Computed values

Compound	Space group	System	lab value	Method	Remark	Result
Ti<sub>2</sub>AuC	No. 63	-	-	r2SCAN meta-GGA	-	real part of the dielectric function at 633 nm 1.6; Im(ε) at 633 nm 21
Tl<sub>4</sub>UO<sub>2</sub>(CO<sub>3</sub>)<sub>3</sub>	No. 15	-	-	r2SCAN meta-GGA	-	heat of formation -1.7 eV/atom
YScCF<sub>2</sub>	No. 156	-	-	r2SCAN meta-GGA	without LO-TO splitting	highest-frequency Γ mode without LO–TO splitting 585 cm-1
Cu<sub>2</sub>AuAl	No. 123	-	-	r2SCAN meta-GGA	-	R(450 nm) 59 %; R(550 nm) 52 %; R(633 nm) 60 %; R(650 nm) 64 %
Be4Se3O	P-43m	-	-	DFT (PBEsol)	-	incompressibility 98 GPa
Ge	-	complex of a substitutional Al atom and a substitutional B atom (Al<sub>Ge</sub>–B<sub>Ge</sub>)	-	r2SCAN meta-GGA	-	association energy ((Al<sub>Ge</sub>–B<sub>Ge</sub>)′′ from Al<sub>Ge</sub>′ + B<sub>Ge</sub>′, positive means attraction) -0.22 eV
Nd<sub>7</sub>ThB<sub>48</sub>	No. 139	-	-	r2SCAN meta-GGA	-	plasma energy (minimum over polarisation directions) 5.17 eV; ratio of the two largest principal plasma energies (smaller/larger) 1; solar-weighted absorptance of a planar surface 41 %; daylight transmittance at a film thickness of 200 nm 6 %; negative of the ratio of the real to the imaginary part of the permittivity at 555 nm 0.00; R(555 nm) 11 %
CaAu7	Fm-3m	neutral Ca-on-Au antisite (next to 10 Au and 2 Ca), 32-atom cell, Ca-rich	-	MACE-MPA-0 (machine-learned potential)	-	formation energy -1.3 eV
CuNb2Se6	C2/m	-	-	MACE-MPA-0 (machine-learned potential)	doubtful: it includes the strain energy of another functional's geometry	heat of formation -0.6 eV/atom
Ag<sub>2</sub>SeS<sub>3</sub>	No. 9	-	-	r2SCAN shifted to the HSE06 gap	-	n<sub>∞</sub> 2.68; electronic contribution to the dielectric constant 7.19; index of refraction at 589 nm 3.03; static electronic birefringence 0.308; 589 nm birefringence 0.495; photon energy at which the direct absorption coefficient reaches 1 μm⁻¹ 2.40 eV
Mn<sub>6</sub>CoRu	No. 12	-	-	r2SCAN meta-GGA	-	theoretical band-gap energy 0.0 eV
Ca2PF	Pmmn	+1% biaxial strain in the (001) plane	-	r2SCAN+D3(BJ)	-	elastic strain energy 1.470 meV atom⁻¹; avg. in-plane stress (+ = tension) 1.109 GPa
MgZn<sub>2</sub>GaN<sub>3</sub>	No. 186	-	-	r2SCAN meta-GGA	-	magnetic moment per atom 0.0 μB per atom
Hf3Ni3Sb4	I-43d	-	-	optB88-vdW	-	magnetic moment per atom 0.0 μB per atom
amorphous Si64B26La10 oxide	-	-	-	r2SCAN+rVV10	a learned potential made the glass	harmonic lattice specific heat C<sub>V</sub> at 100 K 0.254 J/(g K); harmonic lattice specific heat C<sub>V</sub> at 150 K 0.379 J/(g K); harmonic lattice specific heat C<sub>V</sub> at 200 K 0.485 J/(g K); harmonic lattice specific heat C<sub>V</sub> at 250 K 0.575 J/(g K); harmonic lattice specific heat C<sub>V</sub> at room temperature 0.652 J/(g K); harmonic lattice specific heat C<sub>V</sub> at 400 K 0.771 J/(g K)
YNiZnSi<sub>2</sub>	No. 119	-	-	r2SCAN meta-GGA	-	daylight transmittance of a 10 nm film 30 %; hyperbolic bandwidth 0.02 eV; mean imaginary dielectric constant ε₂ due to interband transitions at wavelengths of 800 to 2500 nm 26
BaCu2GeSe4	P3121	-	-	r2SCAN+rVV10	-	average net Bader charge per Ba atom 1.46 e; average net Bader charge per Cu atom 0.40 e; average net Bader charge per Ge atom 0.99 e; average net Bader charge per Se atom -0.81 e
LaScAl<sub>2</sub>O<sub>6</sub>	No. 164	under uniaxial strain of +1.5% in the [11-20] direction	-	optB88-vdW	-	average volume per atom 12 Å3/atom
YNp2O6	P-1	-	-	r2SCAN+U	-	heat of formation -3.6 eV/atom
WCoSn	No. 216	-	-	r2SCAN meta-GGA	-	current spin polarisation (positive for majority spin) 93 %; lowest plasma frequency ω<sub>p</sub> along any direction 2.91 eV; max. eigenvalue of the ω<sub>p</sub> tensor 2.91 eV; ρλ product 13.0 10⁻¹⁶ Ω m²; ρ<sub>0λ</sub> along the optimal transport axis 13.0 10⁻¹⁶ Ω m²; resistivity × electron MFP, worst axis 13.0 10⁻¹⁶ Ω m²
Ag(AsF<sub>6</sub>)<sub>2</sub>	No. 2	(2-10)-oriented surface, outermost layer 2 F (out of Ag(AsF6)2), subsurface AgAs2F10 (out of Ag(AsF6)2) and Ag(AsF6)2	-	r2SCAN+rVV10	-	unoccupied surface-state position below the conduction band edge 0.15 eV; mean of the two principal surface stresses (tension positive) 0.1 N/m
La2ScTiS6	P21/c	-	-	r2SCAN meta-GGA	-	hull distance 12 meV atom⁻¹; cohesive energy 5.65 eV/atom; crystal density 4.22 g/cm^3
rock-salt AgBr	Fm-3m	-	C11 = 56.3 GPa (rock-salt, single crystal, 300 K), C12 = 32.8 GPa (cubic, single crystal, 298 K), C44 = 7.2 GPa (single crystal, 293 K, ultrasonic)	r2SCAN meta-GGA	-	second-order elastic constant C<sub>11</sub> 66.4 GPa; second-order elastic constant C<sub>12</sub> 35.0 GPa; second-order elastic constant C<sub>44</sub> 7.5 GPa
La2SiO5	P21/c	(10-1) surface, ending in O over 2 O, from the bulk band edges	-	r2SCAN meta-GGA	-	surface electron affinity (EA) 1.1 eV